First-principles data

1. rock-salt NbC (Fm-3m): revPBE+D3 conventional cell volume 86.96 Å³, number of formula units Z 4
2. YZrCu2Al2 (P-6m2): HSE06 volume of the unit cell (Z = 1) 111.5 Å³
3. tetragonal Na2BaZn (P4mm): r2SCAN unit-cell volume 142.6 Å³, number of formula units Z 1
4. Tl2S5 (P212121): r2SCAN+rVV10 unit-cell volume 719.3 Å³, number of atoms in the cell 28
5. GaNbO4 (F-43m): optB86b-vdW unit cell volume 607.5 Å³, number of formula units Z 4
6. NbPd5As (P4/mmm): r2SCAN unit cell volume (7 atoms) 111.9 Å³
7. triclinic FeGeSi30 (P1): r2SCAN cell volume V 641.3 Å³, number of atoms in the cell 32
8. trigonal Na2MgAl10O16F2 (P3m1): r2SCAN unit cell volume 353.4 Å³, number of atoms in the cell 31
9. tetragonal AgCdPO4 (I-4): r2SCAN volume of the unit cell (14 atoms) 221.0 Å³
10. tetragonal U2RuC2 (I4/mmm): r2SCAN (remark: doubtful) volume of the conventional unit cell 148.9 Å³, number of formula units Z 2, volume per atom 14.89 Å³
11. monoclinic KMnP2S7 (C2): PET-OMat-S (machine-learned potential) unit cell volume (22 atoms) 547.2 Å³
12. orthorhombic Ag6LiInS4 (I222): PET-OMat-S (machine-learned potential) (remark: doubtful: it relaxed to a cell whose proportions differ from the given one's by over 8%) volume of the conventional unit cell (24 atoms) 588.4 Å³, volume per atom 24.52 Å³
13. tetragonal YFe2B2 (I4/mmm): PBE cell volume V (Z = 2) 122.7 Å³
14. tetragonal YScCd (I4mm): PBEsol cell volume V 147.6 Å³, number of atoms in the cell 6
15. tetragonal PbSnZnSe3 (I4mm): BEEF-vdW unit-cell volume (12 atoms) 331.6 Å³
16. tetragonal K2MnCl4Br2 (I4/mmm): N12 cell volume V 493.7 Å³, number of formula units Z 2
17. orthorhombic ordered Al0.5Ga0.5N (Pmc21): PBEsol volume of the unit cell 87.29 Å³, number of atoms in the cell 8
18. rhombohedral Ga2ScInO6 (R3): PBE cell volume V (hexagonal axes, 30 atoms) 343.3 Å³
19. TiWMoSi6 (Fmm2): r2SCAN+SOC unit-cell volume (36 atoms) 488.5 Å³
20. rock-salt NaCl: PBEsol volume of the conventional unit cell (Z = 4) 175.1 Å³
21. tetragonal Mg5GaSn (P4/mmm): AM05 volume of the unit cell 154.2 Å³, number of atoms in the cell 7
22. tetragonal SrSiP2 (I-42d): r2SCANh unit-cell volume 367.0 Å³, number of formula units Z 4
23. monoclinic BaTe4O9 (C2/c): r2SCAN unit-cell volume 1920 Å³, number of atoms in the cell 112
24. PtCuAl2 (P2/m): PBE cell volume (4 atoms) 57.50 Å³
25. tetragonal PtNi2Si2 (P4/mbm): PBEsol volume of the conventional unit cell (Z = 2) 120.0 Å³, volume per atom 12.00 Å³
26. Mg3Sr3As4P2 (P-62m): r2SCAN (remark: doubtful: the cells may differ in a second way, such as a distortion that only some of them made, so their differences needn't come from the stated change) cell volume (Z = 1) 299.9 Å³
27. monoclinic Cd6S3Se2Te (Cm): PET-OMat-S (machine-learned potential) unit-cell volume (Z = 2) 694.9 Å³
28. Ti2Ag (I4/mmm): PET-OMat-S (machine-learned potential) unit cell volume 103.9 Å³, number of formula units Z 2
29. monoclinic VW2Ge6 (C2/m): MACE-MPA-0 (machine-learned potential) unit cell volume 274.5 Å³, number of formula units Z 2
30. orthorhombic Ba2NiSi3 (Pmm2): r2SCAN volume of the unit cell 147.9 Å³, number of atoms in the cell 6, volume per atom 24.65 Å³
31. Fr2BaZn3F12 (R-3m): r2SCAN unit cell volume (hexagonal axes, Z = 3) 905.6 Å³
32. orthorhombic Rb2OsI2Br4 (Fmmm): r2SCAN+rVV10 unit cell volume (Z = 4) 1216 Å³